Simulation summary

Ca3BrCl5 in Amm2 / LDA / mean high-frequency relative permittivity: 3.499 / static refractive index n(0) averaged over directions: 1.871
Ag2SeI4 in I4/m / EV93 / mean high-frequency relative permittivity: 6.273 / static refractive index n(0) averaged over directions: 2.505
Pb3GeO6 in R-3, keeping the Pb3SnO6 lattice / r²SCAN (remark: doubtful) / mean high-frequency relative permittivity: 9.407 / static refractive index n(0) averaged over directions: 3.067
Au3NbSeTe3 in R3m / GGA-PBEsol (remark: doubtful) / mean high-frequency relative permittivity: 10.75 / static refractive index n(0) averaged over directions: 3.279
Bi6TeO12 in R-3 / HLE16 / mean high-frequency relative permittivity: 5.051 / static refractive index n(0) averaged over directions: 2.248 / birefringence (ne − no): 0.142
Sr5MgSe6 in C2/m / r2SCAN+D4 / mean high-frequency relative permittivity: 4.911 / static refractive index n(0) averaged over directions: 2.216
K2P2SO5 in Imm2 / LDA / mean high-frequency relative permittivity: 2.162 / static refractive index n(0) averaged over directions: 1.470
MgCd2Be2Te5 in I-4m2 / r2SCAN+D3(BJ) / mean high-frequency relative permittivity: 6.720 / static refractive index n(0) averaged over directions: 2.592 / birefringence (ne − no): 0.018
CdZn3STe3 in R3m / GGA-PBEsol (remark: doubtful) / mean high-frequency relative permittivity: 8.602 / static refractive index n(0) averaged over directions: 2.933
CsKNaH2F in I4mm / r²SCAN / mean high-frequency relative permittivity: 2.436 / static refractive index n(0) averaged over directions: 1.561 / birefringence (ne − no): 0.003
Cs2HOCl in P2_1/m / LDA / mean high-frequency relative permittivity: 2.658 / static refractive index n(0) averaged over directions: 1.630
BiAsS4 in I-4 / GGA-PBEsol (remark: doubtful) / mean high-frequency relative permittivity: 13.02 / static refractive index n(0) averaged over directions: 3.608
ordered Na0.5Rb0.5BiTe2 in C2 / r2SCAN+D3(BJ)-ATM / mean high-frequency relative permittivity: 8.215 / static refractive index n(0) averaged over directions: 2.866
In6AlP7 in R3m / GGA-PBEsol (remark: doubtful) / mean high-frequency relative permittivity: 10.81 / average κL at 300 K: 30.39 W m⁻¹ K⁻¹ / lattice thermal conductivity perpendicular to the c axis at 300 K: 34.02 W m⁻¹ K⁻¹ / c-axis component of the lattice thermal conductivity tensor at 300 K: 23.12 W m⁻¹ K⁻¹ / isotopically pure lattice thermal conductivity κ_pure at 300 K, averaged over x, y and z: 30.53 W m⁻¹ K⁻¹ / static refractive index n(0) averaged over directions: 3.287
Ba3La2Y2O9 in R3 / r2SCAN+D3(BJ) / mean high-frequency relative permittivity: 3.928 / static refractive index n(0) averaged over directions: 1.982 / birefringence (ne − no): 0.026
Na2Sn2O5 in C2/m / r2SCAN+D3(BJ)-ATM / mean high-frequency relative permittivity: 3.154 / static refractive index n(0) averaged over directions: 1.776
ordered Cd0.25Zn0.75S0.25Se0.75 in P3m1, keeping the MgZn3SSe3 lattice / GGA-PBEsol (remark: doubtful) / mean high-frequency relative permittivity: 7.132 / static refractive index n(0) averaged over directions: 2.671
NaScBi2O6 in R3, +3% equibiaxial strain in (0001), other strain components zero / r²SCAN (remark: doubtful) / mean high-frequency relative permittivity: 6.226 / static refractive index n(0) averaged over directions: 2.495
Cs3Cu3As2 in R-3m / GGA-PBEsol (remark: doubtful) / mean high-frequency relative permittivity: 7.494 / static refractive index n(0) averaged over directions: 2.737
K2Li2SnTe4 in Fmm2 / LDA (remark: doubtful) / mean high-frequency relative permittivity: 6.590 / static refractive index n(0) averaged over directions: 2.567
LiScNiSn in F-43m / GGA-PBEsol (remark: doubtful) / mean high-frequency relative permittivity: 21.74 / static refractive index n(0) averaged over directions: 4.663
SrAl2Te4 in P4/nbm, -3% biaxial strain in the (110) plane, other dimensions held / GGA-PBEsol (remark: doubtful) / mean high-frequency relative permittivity: 8.521 / static refractive index n(0) averaged over directions: 2.919
Cu2SiS2Te in Imm2, at a pressure of 4 GPa / GGA-PBEsol (remark: doubtful) / mean high-frequency relative permittivity: 10.59 / static refractive index n(0) averaged over directions: 3.254
Cs2K2CdAs2 in R-3m / GGA-PBEsol (remark: doubtful) / mean high-frequency relative permittivity: 5.421 / static refractive index n(0) averaged over directions: 2.328
BiSbO3 in Pna2_1 / r2SCAN+D4 / mean high-frequency relative permittivity: 4.938 / static refractive index n(0) averaged over directions: 2.222
VCoGe in F-43m / GGA-PBEsol (remark: doubtful) / mean high-frequency relative permittivity: 28.25 / static refractive index n(0) averaged over directions: 5.315
BeMg3SeTe3 in P3m1 / AK13 / mean high-frequency relative permittivity: 4.654 / static refractive index n(0) averaged over directions: 2.157
CsAuH3 in I4/mmm / GGA-PBEsol / mean high-frequency relative permittivity: 4.976 / static refractive index n(0) averaged over directions: 2.231 / birefringence (ne − no): -0.149
ordered Mg0.5Hg0.25Zn0.25Se in P-4m2 / GGA-PBEsol (remark: doubtful) / mean high-frequency relative permittivity: 6.880 / c-axis component of the lattice thermal conductivity tensor at 300 K: 0.830 W m⁻¹ K⁻¹ / static refractive index n(0) averaged over directions: 2.623
LaBiO2S in I4mm / GGA-PBEsol (remark: doubtful: two programs disagree under PBEsol) / mean high-frequency relative permittivity: 7.976 / static refractive index n(0) averaged over directions: 2.824 / birefringence (ne − no): -0.135
HfZrTiSiO8 in I-4 / GGA-PBEsol / mean high-frequency relative permittivity: 5.268 / static refractive index n(0) averaged over directions: 2.295 / birefringence (ne − no): -0.120
ordered In0.75Ga0.25Te0.25Se0.75 in Pm / r2SCAN+D3(BJ) / mean high-frequency relative permittivity: 10.70 / static refractive index n(0) averaged over directions: 3.271